DFT results

- Ba₃Sr₃P₃ICl₂ in #8, biaxially strained by -3.6% in the (001) plane, cell otherwise fixed: PET-OMat-S (machine-learned potential) E(ε) − E(0) 21.49 meV atom⁻¹, average in-plane normal stress (+ tensile, − compressive) -2.893 GPa
- Mn₃AlC in #221: r²SCAN maximum local spin magnetic moment μ_spin within a sphere 2.96 Bohr magnetons; vs measured: ordered moment 1.25 μB (perovskite type, for Mn)
- monoclinic BaBiO₃ in #12: r²SCAN B/G ratio 2.57, longitudinal sound velocity 4.78 km/s, v_t 2.42 km/s, average speed of sound 2.71 km/s, θ_Debye 317 K, lower limit of lattice thermal conductivity 0.82 W/(m K)
- Ti12TaSn3 in Pmmm: r²SCAN titanium 3d density of states at the Fermi energy per eV per titanium atom 1.08, tantalum 5d density of states at the Fermi energy per eV per tantalum atom 0.60, tin 5s density of states at the Fermi energy per eV per tin atom 0.016, tin 5p density of states at the Fermi energy per eV per tin atom 0.17
- Hf3ZrO8 in P-1, Cl on O's site, site 2i at 0.43 0.35 0.83, in the growth that favours it most: r2SCAN with HSE06 band edges (remark: further charges may be stable) ΔH_f (E_F = E_VBM + E_g/2) 1.12 eV
- La₂SnTe in #123, spin-orbit: if heavy: the Boltzmann equation for a metal (on r2SCAN's electron-phonon coupling, with PBEsol's spin-orbit correction) phonon-limited electrical resistivity at 300 K (r2SCAN, including any spin-orbit correction) 38.09 μΩ·cm, electrical resistivity due to phonon scattering at 300 K in the direction of highest conductivity (r²SCAN plus any spin-orbit coupling correction) 36.85 μΩ·cm, resistivity along the most resistive direction divided by that along the least resistive (r²SCAN, any spin-orbit correction included) 1.11, r2SCAN electron mean free path at 300 K, including any spin-orbit correction 16.4 nm, τ_Drude(300 K) 33.3 fs, ρ(300 K) for 8 nm × 8 nm wire (r2SCAN, SOC-corrected where applicable) 83.1 μΩ·cm
- RbGeIO₆ in #149, at 600 kelvin: r²SCAN lattice contribution to the thermal conductivity along a within one grain of size 100 nm 3.5 W/(m K), intragrain lattice thermal conductivity along b for a grain size of 100 nm 3.5 W/(m K), κ_L along c in a single 100 nm grain 0.63 W/(m K)
- Mg₂C₃ in #12, at 300 kelvin: r²SCAN lattice component of thermal conductivity (κ_l) 14 W/(m K), isotopically pure κ_ph 15 W/(m K), lattice thermal conductivity of a polycrystal with 100 nm grains 10 W/(m K), phonon thermal diffusivity 5.5 mm²/s, volumetric heat capacity at constant volume 2.62 MJ/(m³ K), heat-capacity-weighted relative anharmonic linewidth (% of phonon frequency) 1.6
- Ti₂Ga₂Al in #83: r²SCAN Drude plasma frequency 3.56 eV, √⟨v_F²⟩ 3.67 ×10⁵ m/s, ρλ 15.3 ×10⁻¹⁶ Ω m², smallest intraband plasma frequency 2.99 eV, highest plasma frequency ω_p in any direction 3.82 eV, product of bulk resistivity and mean free path (ρ_0λ) along the optimal axis 14.4 ×10⁻¹⁶ Ω m²
- ScPd₅As in #123: r²SCAN bulk modulus B 160 GPa
- ZrNbCN in #156, Ta substituting for Zr (site 3 of 3), site fraction 1/12: PBEsol electronic DOS in a window of about ±0.4 eV centered on the Fermi energy 0.297 states/eV per atom
- LiUNbO₆ in #14, at 300 kelvin: r²SCAN 3rd-order/2nd-order force ratio in percent for thermal displacements with classical statistics 15, four-phonon percentage of the total scattering rate of heat-carrying phonons 9, percentage of lattice thermal conductivity from wave-like tunnelling 17
- PtTi₃S₈ in #166: r2SCAN+rVV10 Pt 5d orbital occupancy per atom 8.2, mean energy of the filled platinum 5d states measured from the valence band edge -4.49 eV, Ti 3d orbital occupancy per atom 2.6, mean energy of the filled titanium 3d states measured from the valence band edge -3.24 eV, S 3p orbital occupancy per atom 4.5, mean energy of the filled sulfur 3p states measured from the valence band edge -2.98 eV
- TlF in #57: r2SCAN+rVV10 B/G ratio 2.42, longitudinal sound velocity 1.97 km/s, v_t 1.02 km/s, average speed of sound 1.14 km/s, θ_Debye 124 K, lower limit of lattice thermal conductivity 0.30 W/(m K)
- SrZn₄Sn₃ in #123: r²SCAN computed VBM–CBM gap 0.0 eV
- ordered Ba₀.₅Ca₀.₅Zr₀.₅Ti₀.₅O₃ in #99: r²SCAN E_f -3.5 eV atom⁻¹
- Y8ZnTe4S3 in R-3m: r2SCAN+rVV10 density of states at the Fermi level with spin-orbit coupling 0.55 per eV per atom
- non-crystalline Hf₀.₆₅Zr₀.₃₅O₁.₀₂₁N₀.₆₅₃: r2SCAN+rVV10 (remark: a learned potential made the glass) mass density ρ_m 8.37 g/cm³
- Sr₂ZnAsN in #11, p-type conduction: r2SCAN with spin–orbit coupling (remark: The undoped crystal's own electrons and holes change the coefficient by 10 μV/K or more up to 10¹⁸ per cm³ at 900 K, and the second set's often at heavier doping and lower temperature too. Those values hang on the gap, and on giving electrons and holes the same relaxation time. r2SCAN usually makes a gap too narrow) (S²σ/τ)_max at T = 300 K 8.1 ×10¹⁰ W/(m K² s), (S²σ/τ)_max at T = 600 K 21 ×10¹⁰ W/(m K² s), (S²σ/τ)_max at T = 900 K 32 ×10¹⁰ W/(m K² s)
- CaAuSn in Pnma: r²SCAN density of states at the Fermi level with spin-orbit coupling 0.29 per eV per atom
- RbHSO₄ in #7, Rb self-interstitial, in the growth regime where the defect forms most readily: r2SCAN with HSE06 band edges (remark: further charges may be stable) charge-state 0 formation energy (E_F at the VB maximum) 3.47 eV
- YCoAl2 in Cmcm, +1% uniaxial strain along [100]: PBEsol lowest q = 0 optical phonon frequency ν_opt (minus sign if imaginary) 119.3 cm-1
- ScMg₃ in #123: r²SCAN mean Sc Bader volume 18.8 Å³, mean Mg Bader volume 24.2 Å³
- non-crystalline Al₀.₅₄Si₀.₄₆O₀.₇₀₉N₀.₆₈₁: r2SCAN+rVV10 (remark: a learned potential made the glass) harmonic specific heat at 500 K 0.985 J g⁻¹ K⁻¹, harmonic specific heat at 600 K 1.05 J g⁻¹ K⁻¹
- BiPoI in #156: r2SCAN+rVV10 hole effective mass in the ab plane 0.55 m_e, hole effective mass along the c axis 0.49 m_e
- La₄Se₃O₄ in #38, -2.4% biaxial strain parallel to (010): r²SCAN (remark: without LO-TO splitting) highest Γ-point phonon frequency 493 cm-1
- orthorhombic perovskite PrInO₃, F substituting for O, 4c site (0.45, 0.25, 0.62), most favorable growth conditions for this defect: r2SCAN with HSE06 band edges charge-state +1 formation energy (E_F at the VB maximum) -2.11 eV, charge-state 0 formation energy (E_F at the VB maximum) 2.08 eV, charge-state -1 formation energy (E_F at the VB maximum) 6.62 eV
- Sc₄Pd₃Cu in #123: r²SCAN 400–700 nm absorption cross section per volume of a sphere in water in the small-particle limit 31 μm²/μm³, 700–1350 nm absorption cross section per volume of a sphere in water in the small-particle limit 5.9 μm²/μm³
- GaS in #166, shear strain of +0.75% between the [112̄0] and [0001] directions: rVV10 lowest q = 0 optical phonon frequency ν_opt (minus sign if imaginary) 70.90 cm-1
- Ba2DyNbO6 in Fm-3m, O vacancy: DD-RSH-CAM (remark: further charges may be stable; The perfect crystal gains by a distortion that a defect or a carrier set off in another calculation, so it is probably unstable at 0 K, and these numbers are for the undistorted form; 4f levels left out) (+/2+) thermodynamic transition level above the valence band edge 4.18 eV, (+/2+) thermodynamic transition level below the conduction band edge 1.45 eV, (0/+) thermodynamic transition level above the valence band edge 4.90 eV, (0/+) thermodynamic transition level below the conduction band edge 0.74 eV
- Sc₂GaHfSe₆ in #12, element: Se: r2SCAN+rVV10 surface V_Se formation energy 4.14 eV
- ScCo2NiC in P4/mmm: r²SCAN mean Co spin magnetic moment including the spin polarization it induces 1.56 Bohr magnetons